First-principles data

Formula; Space group; Theory; DMFT luminous transmittance of a 10 nm thick metallic film [%]; Band gap in the paramagnetic state (DMFT optics) [eV]; DMFT optical spectral weight below 0.5 eV relative to band theory [%]; DMFT absorption coefficient at 5000 nm [per μm]; R(5000 nm) from DMFT [%]; Flat-surface solar absorptivity calculated by DMFT [%]
TiFeAs; P-62m; r2SCAN+DMFT at 600 K with no U on the anions and a fixed double counting; 26; 0.0; 81; 19.0; 77; 43.9